First-principles data

rhombohedral Mg₄Se₂SnTe₃ (space group R3m, rhombohedral), biaxial ε∥ = +2%, (0001) plane by BEEF-vdW -> lowest optical phonon at the zone centre (negative if imaginary) 40.92 cm⁻¹
chalcopyrite silver aluminum telluride by DFT-HSE06 -> lowest optical phonon at the zone centre (negative if imaginary) 33.90 cm⁻¹